## Fe₂Co₇Pt₃ (space group Cm)
HSE06 hybrid DFT results
remark: doubtful: it includes the strain energy of another functional's geometry
heat of formation: -0.21 eV per atom

## corundum-type Rh₂O₃
r2SCAN meta-GGA results
heat of formation: -0.89 eV per atom
observed: Rh2O3 (phase not stated): formation enthalpy = -91.5 kcal/mol, or -0.794 eV/atom (298 K)

## Co₄Fe₃Ni (space group P4̄m2)
GGA-PBEsol results
remark: doubtful
heat of formation: 0.03 eV per atom

## La₂Al₃Ge (space group Pmm2)
OFR2 results
heat of formation: -0.66 eV per atom

## NaPtCd₂ (space group Fm3̄m)
r2SCAN meta-GGA results
heat of formation: -0.31 eV per atom

## Sr₂Ag₂Ga (space group C2/m)
r2SCAN meta-GGA results
heat of formation: -0.33 eV per atom

## La₃RuSi₃ (space group C2/m)
r2SCAN meta-GGA results
heat of formation: -0.79 eV per atom

## Mo₅Si₂ (space group C2)
r2SCAN meta-GGA results
heat of formation: -0.30 eV per atom

## BiCdSe2Cl (space group C2/m)
r²SCAN+rVV10 results
heat of formation: -0.78 eV per atom

## Fe5GeB2 (space group I4/mcm)
r2SCAN meta-GGA results
heat of formation: -0.16 eV per atom

## ZnGaON (space group Pmn2₁)
HSE06 hybrid DFT results
heat of formation: -1.05 eV per atom

## Ba₂PtGa (space group R3m)
optB86b-vdW results
heat of formation: -0.65 eV per atom

## KLi₂I₃ (space group P4̄m2)
r²SCAN+rVV10 results
heat of formation: -1.46 eV per atom

## TlInHfBr₆ (space group P3̄1c)
r²SCAN+rVV10 results
heat of formation: -1.24 eV per atom

## Al5NAs4 (space group R3m)
HSE06 hybrid DFT results
heat of formation: -0.51 eV per atom

## TiWPd₆ (space group P4/mmm)
r2SCAN meta-GGA results
heat of formation: -0.32 eV per atom

## YAgAu2 (space group P4/mmm)
PET-OMAD-S (machine-learned potential) results
heat of formation: -0.44 eV per atom

## Zr₅S₄Se₆ (space group P3m1)
HSE06+D3(BJ) results
remark: doubtful: it includes the strain energy of another functional's geometry
heat of formation: -1.65 eV per atom

## Cu₂InGaO₄ (space group P3̄m1)
HSE06 hybrid DFT results
heat of formation: -1.27 eV per atom

## Pd₈Al₂Sb (space group C2/m)
r2SCAN meta-GGA results
heat of formation: -0.59 eV per atom

## MgGeIn₂Ga₂O₈ (space group Cm)
SevenNet-0 (machine-learned potential) results
remark: doubtful: it relaxed to a cell whose proportions differ from the given one's by over 8%
heat of formation: -1.69 eV per atom

## Sc₀.₅Cr₀.₅N (space group Fm3̄m), random solid solution
r2SCAN meta-GGA results
heat of formation: -1.49 eV per atom

## Pt₉In₂Al (space group P4/mmm)
r2SCAN meta-GGA results
heat of formation: -0.53 eV per atom

## CaNiZn (space group Imma)
GGA-PBEsol results
heat of formation: -0.22 eV per atom